Computed values

Compound & Symmetry & Theory & Remark & Result \\
\hline
Zn8Pt4Y & I4/mmm & DFT-r2SCAN & - & unit cell volume (26 atoms) 410.3 Å³ \\
PdPtSn2S6 & Cm & r2SCAN+rVV10 & - & volume of the conventional unit cell (20 atoms) 468.1 Å³; volume per atom 23.40 Å³ \\
PbK2Se2 & P-3m1 & DFT-PBEsol & - & unit cell volume 160.5 Å³; number of formula units Z 1 \\
MoZrO5 & P-1 & r2SCAN+rVV10 & - & volume of the conventional unit cell 378.6 Å³; number of formula units Z 4 \\
Co8GeSi3 & Pm & PET-OMat-S (machine-learned potential) & - & unit cell volume 130.6 Å³; number of formula units Z 1 \\
spinel Y2CdTe4 & Fd-3m & r2SCAN+rVV10 & - & conventional cell volume (56 atoms) 1966 Å³; volume per atom 35.11 Å³ \\
ScGaN2 & Fd-3m & AM05 & - & cell volume V 658.8 Å³; number of atoms in the cell 64 \\
IrW2Ta2 & I4/mmm & MACE-MPA-0 (machine-learned potential) & - & unit cell volume 165.1 Å³; number of formula units Z 2 \\
wurtzite BN & - & rev-vdW-DF2 & - & cell volume (4 atoms) 23.80 Å³ \\
TlCsF4 & I4_1/a & DFT-r2SCAN & - & unit cell volume 484.1 Å³; number of atoms in the cell 24 \\
NaAu3S2 & Fd-3m & MACE-MPA-0 (machine-learned potential) & - & unit cell volume (Z = 16) 2003 Å³; volume per atom 20.87 Å³ \\
Hf7Ca2O16 & R-3 & DFT-r2SCAN & - & unit cell volume (hexagonal axes, Z = 3) 904.5 Å³ \\
AlLuO3 & Imma & DFT-r2SCAN & - & unit cell volume (Z = 4) 198.7 Å³ \\
Y2C3 & I-43d & DFT-r2SCAN & - & unit-cell volume 560.0 Å³; number of atoms in the cell 40; volume per atom 14.00 Å³ \\
Hf3Sc4Ge2N10 & P-3m1 & DFT-r2SCAN & - & cell volume (Z = 1) 221.7 Å³; volume per atom 11.67 Å³ \\
PtPd3Li2 & C2/m & DFT-r2SCAN & - & unit cell volume (Z = 2) 170.2 Å³ \\
CuYbGe & P6_3/mmc & PET-OMat-S (machine-learned potential) & doubtful: it relaxed to a cell whose proportions differ from the given one's by over 8% & volume of the conventional unit cell 109.5 Å³; number of atoms in the cell 6 \\
SnZrCa2O6 & P4/mmm & PET-MAD-S 1.6+D3(BJ) (machine-learned potential) & - & unit-cell volume 133.3 Å³; number of formula units Z 1 \\
C5H8ON2F4 & C2/c & HSE06+D3 & - & unit-cell volume (80 atoms) 748.0 Å³ \\
Ga2YLa & P4/mmm & DFT-HSE06 & - & volume of the conventional unit cell (Z = 1) 98.93 Å³ \\
CdPbS2 & P3m1 & DFT-PBE & - & conventional cell volume (Z = 1) 122.2 Å³; volume per atom 30.54 Å³ \\
CsRbSiO2S & C2/m & r2SCAN+rVV10 & - & unit-cell volume (Z = 4) 580.3 Å³ \\
fluorite-type CoSi2 & - & DFT-r2SCAN & - & unit cell volume (12 atoms) 150.0 Å³ \\
PtNi2Ti & P4/mmm & N12 & - & cell volume (4 atoms) 50.12 Å³ \\